Computed values

ZnMnCr$_{4}$S$_{8}$ (F$\bar{4}$3m), start: r²SCAN by G₀W₀@r2SCAN → E$_{g}$ (G0W0/r2SCAN) 1.83 eV, G0W0/r2SCAN lowest spin-allowed direct bandgap 1.83 eV, CBM spin splitting (G0W0, r²SCAN starting point) 0.35 eV, quasiparticle spin splitting of the VB edge in r²SCAN-based G_0W_0 0.05 eV